First-principles data

formula	symmetry	functional	result
Cu2Sc2STe3	C2, No. 5	DFT-PBEsol	unit cell volume 355.8 Å³; number of atoms in the cell 16; volume per atom 22.23 Å³
Hf2Sn2Se3S5	Cm, No. 8	MACE-MPA-0+D3(BJ) (machine-learned potential)	unit cell volume 553.3 Å³; number of formula units Z 2